beryllium tin phosphide BeSnP2 (space group No. 122) | HSE06+SOC | intrinsic electron or hole concentration at 900 K: 3.4e+15 cm⁻³
Sr3CrN3 (space group P63/m) | r²SCAN+SOC (remark: The undoped crystal's own electrons and holes change the coefficient by 10 μV/K or more up to 10²⁰ per cm³ at 300 K, up to 10²¹ at 600 K and up to 10²¹ at 900 K, and the second set's often at heavier doping and lower temperature too. Those values, of which some even have their sign reversed, hang on the overlap, and on giving electrons and holes the same relaxation time. r2SCAN can close a real gap. HSE06 gives these bands no gap) | intrinsic electron or hole concentration at room temperature: 2.3e+20 cm⁻³ | intrinsic electron or hole concentration at 600 K: 3.1e+20 cm⁻³ | intrinsic electron or hole concentration at 900 K: 4.1e+20 cm⁻³
monoclinic RuP4 | r²SCAN+SOC (remark: The undoped crystal's own electrons and holes change the coefficient by 10 μV/K or more up to 10¹⁹ per cm³ at 900 K, and the second set's often at heavier doping and lower temperature too. Those values hang on the gap, and on giving electrons and holes the same relaxation time. r2SCAN usually makes a gap too narrow. HSE06 gives these bands a gap of 1.49 eV) | intrinsic electron or hole concentration at 600 K: 3.1e+16 cm⁻³ | intrinsic electron or hole concentration at 900 K: 1.4e+18 cm⁻³
K3SbSe4 (space group No. 161) | r²SCAN+SOC | intrinsic electron or hole concentration at 900 K: 4.1e+15 cm⁻³
BaTe2 (space group Pnma) | r²SCAN+SOC (remark: The undoped crystal's own electrons and holes change the coefficient by 10 μV/K or more up to 10¹⁸ per cm³ at 600 K and up to 10¹⁹ at 900 K, and the second set's often at heavier doping and lower temperature too. Those values, of which some even have their sign reversed, hang on the gap, and on giving electrons and holes the same relaxation time. r2SCAN usually makes a gap too narrow. HSE06 gives these bands a gap of 0.76 eV) | intrinsic electron or hole concentration at room temperature: 5.7e+14 cm⁻³ | intrinsic electron or hole concentration at 600 K: 5.4e+17 cm⁻³ | intrinsic electron or hole concentration at 900 K: 7.2e+18 cm⁻³
half-Heusler TiPdSn | r²SCAN+SOC (remark: The undoped crystal's own electrons and holes change the coefficient by 10 μV/K or more up to 10¹⁹ per cm³ at 600 K and up to 10²⁰ at 900 K, and the second set's often at heavier doping and lower temperature too. Those values, of which some even have their sign reversed, hang on the gap, and on giving electrons and holes the same relaxation time. HSE06 gives these bands a gap of 0.71 eV) | intrinsic electron or hole concentration at room temperature: 4e+15 cm⁻³ | intrinsic electron or hole concentration at 600 K: 1.9e+18 cm⁻³ | intrinsic electron or hole concentration at 900 K: 2.1e+19 cm⁻³
SrSnP (space group P4/nmm) | HSE06+SOC | intrinsic electron or hole concentration at room temperature: 3.4e+21 cm⁻³ | intrinsic electron or hole concentration at 600 K: 3.4e+21 cm⁻³ | intrinsic electron or hole concentration at 900 K: 3.4e+21 cm⁻³
barium sulfide BaS2 (space group No. 15) | r²SCAN+SOC | intrinsic electron or hole concentration at 900 K: 4.2e+15 cm⁻³
ordered Mg0.25Cd0.75O (space group No. 65) | r²SCAN+SOC (remark: The undoped crystal's own electrons and holes change the coefficient by 10 μV/K or more up to 10¹⁸ per cm³ at 600 K and up to 10¹⁹ at 900 K, and the second set's often at heavier doping and lower temperature too. Those values, of which some even have their sign reversed, hang on the gap, and on giving electrons and holes the same relaxation time. r2SCAN usually makes a gap too narrow. HSE06 gives these bands a gap of 1.33 eV) | intrinsic electron or hole concentration at room temperature: 8.2e+14 cm⁻³ | intrinsic electron or hole concentration at 600 K: 3.9e+17 cm⁻³ | intrinsic electron or hole concentration at 900 K: 3.9e+18 cm⁻³
Cu3VSe2S2 (space group No. 35) | HSE06+SOC | intrinsic electron or hole concentration at 900 K: 5.6e+15 cm⁻³
niobium oxide Nb2O3 (space group No. 15) | r²SCAN+SOC (remark: The undoped crystal's own electrons and holes change the coefficient by 10 μV/K or more up to 10²¹ per cm³ at 300 K, up to 10²¹ at 600 K and up to 10²¹ at 900 K, and the second set's often at heavier doping and lower temperature too. Those values, of which some even have their sign reversed, hang on the overlap, and on giving electrons and holes the same relaxation time. r2SCAN can close a real gap. HSE06 gives these bands no gap) | intrinsic electron or hole concentration at room temperature: 1.1e+21 cm⁻³ | intrinsic electron or hole concentration at 600 K: 1.2e+21 cm⁻³ | intrinsic electron or hole concentration at 900 K: 1.4e+21 cm⁻³
silver magnesium indium telluride AgMg2InTe4 (space group No. 121) | r²SCAN+SOC | intrinsic electron or hole concentration at 900 K: 4.7e+15 cm⁻³
Si-III | HSE06+SOC | intrinsic electron or hole concentration at room temperature: 1.3e+19 cm⁻³ | intrinsic electron or hole concentration at 600 K: 2.8e+19 cm⁻³ | intrinsic electron or hole concentration at 900 K: 4.9e+19 cm⁻³
ordered Cd0.8Zn0.2Se (space group No. 160) | HSE06+SOC | intrinsic electron or hole concentration at 900 K: 2.4e+15 cm⁻³
AsTeSe2 (space group P1) | HSE06+SOC | intrinsic electron or hole concentration at 900 K: 3.4e+16 cm⁻³
zirconium selenide ZrSe2 (space group No. 166) | r²SCAN+SOC (remark: The undoped crystal's own electrons and holes change the coefficient by 10 μV/K or more up to 10¹⁹ per cm³ at 600 K and up to 10¹⁹ at 900 K, and the second set's often at heavier doping and lower temperature too. Those values, of which some even have their sign reversed, hang on the gap, and on giving electrons and holes the same relaxation time. r2SCAN usually makes a gap too narrow. HSE06 gives these bands a gap of 0.71 eV) | intrinsic electron or hole concentration at room temperature: 6.1e+15 cm⁻³ | intrinsic electron or hole concentration at 600 K: 1.2e+18 cm⁻³ | intrinsic electron or hole concentration at 900 K: 1e+19 cm⁻³
MgBe2P2 (space group P-3m1) | HSE06+SOC | intrinsic electron or hole concentration at 600 K: 1.8e+14 cm⁻³ | intrinsic electron or hole concentration at 900 K: 2.1e+16 cm⁻³
strontium aluminum arsenide Sr3AlAs3 (space group No. 64) | r²SCAN+SOC (remark: The undoped crystal's own electrons and holes change the coefficient by 10 μV/K or more up to 10¹⁸ per cm³ at 900 K, and the second set's often at heavier doping and lower temperature too. Those values hang on the gap, and on giving electrons and holes the same relaxation time. r2SCAN usually makes a gap too narrow. HSE06 gives these bands a gap of 1.52 eV) | intrinsic electron or hole concentration at 600 K: 3.8e+14 cm⁻³ | intrinsic electron or hole concentration at 900 K: 5.2e+16 cm⁻³
magnesium mercury cadmium selenide MgHgCd2Se4 (space group No. 121) | HSE06+SOC | intrinsic electron or hole concentration at 900 K: 2.4e+15 cm⁻³
Cd3Se2S (space group No. 9) | r²SCAN+SOC | intrinsic electron or hole concentration at 600 K: 3.1e+14 cm⁻³ | intrinsic electron or hole concentration at 900 K: 2.5e+16 cm⁻³
Cu-Be compound CuBe2 (space group No. 227) | r²SCAN+SOC (remark: The undoped crystal's own electrons and holes change the coefficient by 10 μV/K or more up to 10²¹ per cm³ at 300 K, up to 10²¹ at 600 K and up to 10²¹ at 900 K, and the second set's often at heavier doping and lower temperature too. Those values, of which some even have their sign reversed, hang on the overlap, and on giving electrons and holes the same relaxation time. r2SCAN can close a real gap) | intrinsic electron or hole concentration at room temperature: 5e+21 cm⁻³ | intrinsic electron or hole concentration at 600 K: 5e+21 cm⁻³ | intrinsic electron or hole concentration at 900 K: 5.1e+21 cm⁻³
scandium gold silicide ScAuSi (space group No. 187) | r²SCAN+SOC (remark: The undoped crystal's own electrons and holes change the coefficient by 10 μV/K or more up to 10²⁰ per cm³ at 300 K, up to 10²⁰ at 600 K and up to 10²⁰ at 900 K, and the second set's often at heavier doping and lower temperature too. Those values, of which some even have their sign reversed, hang on the overlap, and on giving electrons and holes the same relaxation time. r2SCAN can close a real gap. HSE06 gives these bands no gap) | intrinsic electron or hole concentration at room temperature: 3.1e+20 cm⁻³ | intrinsic electron or hole concentration at 600 K: 3.7e+20 cm⁻³ | intrinsic electron or hole concentration at 900 K: 4.7e+20 cm⁻³
tantalum ruthenium boride Ta3Ru5B2 (space group No. 127) | HSE06+SOC | intrinsic electron or hole concentration at room temperature: 5.2e+21 cm⁻³ | intrinsic electron or hole concentration at 600 K: 5.2e+21 cm⁻³ | intrinsic electron or hole concentration at 900 K: 5.2e+21 cm⁻³
BeSiAsP (space group No. 24) | r²SCAN+SOC | intrinsic electron or hole concentration at 600 K: 7.6e+14 cm⁻³ | intrinsic electron or hole concentration at 900 K: 5.9e+16 cm⁻³
BiTeSe3 (space group No. 11) | HSE06+SOC | intrinsic electron or hole concentration at room temperature: 2.6e+21 cm⁻³ | intrinsic electron or hole concentration at 600 K: 2.6e+21 cm⁻³ | intrinsic electron or hole concentration at 900 K: 2.6e+21 cm⁻³
Be2Sn2AsP3 (space group No. 5) | r²SCAN+SOC (remark: The undoped crystal's own electrons and holes change the coefficient by 10 μV/K or more up to 10¹⁸ per cm³ at 900 K, and the second set's often at heavier doping and lower temperature too. Those values hang on the gap, and on giving electrons and holes the same relaxation time. r2SCAN usually makes a gap too narrow. HSE06 gives these bands a gap of 1.44 eV) | intrinsic electron or hole concentration at 600 K: 1.6e+15 cm⁻³ | intrinsic electron or hole concentration at 900 K: 1e+17 cm⁻³
C4H6ClCuN10 (space group No. 13) | r²SCAN+SOC (remark: The undoped crystal's own electrons and holes change the coefficient by 10 μV/K or more up to 10¹⁸ per cm³ at 300 K, up to 10²⁰ at 600 K and up to 10²⁰ at 900 K, and the second set's often at heavier doping and lower temperature too. Those values hang on the gap, and on giving electrons and holes the same relaxation time. r2SCAN usually makes a gap too narrow. HSE06 gives these bands a gap of 1.34 eV; The holes are so heavy that they may hop rather than move in bands, which the calculation assumes) | intrinsic electron or hole concentration at room temperature: 1.2e+17 cm⁻³ | intrinsic electron or hole concentration at 600 K: 2e+19 cm⁻³ | intrinsic electron or hole concentration at 900 K: 1.3e+20 cm⁻³
SmPdAs (space group P63mc) | HSE | intrinsic electron or hole concentration at room temperature: 2.7e+20 cm⁻³ | intrinsic electron or hole concentration at 600 K: 3.4e+20 cm⁻³ | intrinsic electron or hole concentration at 900 K: 4.3e+20 cm⁻³
In3SbS6 (space group No. 11) | r²SCAN+SOC | intrinsic electron or hole concentration at 900 K: 4.2e+15 cm⁻³
lanthanum magnesium gold phosphide LaMgAuP2 (space group No. 156) | r²SCAN+SOC (remark: The undoped crystal's own electrons and holes change the coefficient by 10 μV/K or more up to 10¹⁸ per cm³ at 600 K and up to 10¹⁹ at 900 K, and the second set's often at heavier doping and lower temperature too. Those values hang on the gap, and on giving electrons and holes the same relaxation time. r2SCAN usually makes a gap too narrow. HSE06 gives these bands a gap of 0.81 eV) | intrinsic electron or hole concentration at room temperature: 4.5e+14 cm⁻³ | intrinsic electron or hole concentration at 600 K: 3.2e+17 cm⁻³ | intrinsic electron or hole concentration at 900 K: 3.9e+18 cm⁻³
barium tungsten sulfide Ba2WS5 (space group No. 107) | r²SCAN+SOC (remark: The undoped crystal's own electrons and holes change the coefficient by 10 μV/K or more up to 10¹⁸ per cm³ at 600 K and up to 10¹⁹ at 900 K, and the second set's often at heavier doping and lower temperature too. Those values hang on the gap, and on giving electrons and holes the same relaxation time. r2SCAN usually makes a gap too narrow. HSE06 gives these bands a gap of 1.20 eV) | intrinsic electron or hole concentration at 600 K: 1.3e+17 cm⁻³ | intrinsic electron or hole concentration at 900 K: 2.4e+18 cm⁻³
Y2RhSbO7 (space group No. 74) | r²SCAN+SOC | intrinsic electron or hole concentration at 900 K: 4.6e+16 cm⁻³